Computed values

rock-salt PbSe (Fm-3m, #225) | LDA | unit cell volume: 221.5 Å³ | number of atoms in the cell: 8
orthorhombic Sr₂CuIn (Amm2, #38) | r2SCAN | unit cell volume (Z = 2): 262.2 Å³ | volume per atom: 32.78 Å³
orthorhombic Ba₃HfZrSnO₉ (Amm2, #38) | PBE | unit cell volume (Z = 2): 446.8 Å³
tetragonal MgVNi₂Sb₂ (I-42d, #122) | PBE | unit cell volume: 426.7 Å³ | number of atoms in the cell: 24